Computed values

Calculations on CdHfF₆ (#143) with BEEF-vdW (remark: doubtful: it includes the strain energy of another functional's geometry) yield an energy relative to the ordered R-3 structure of 71.51 meV per atom.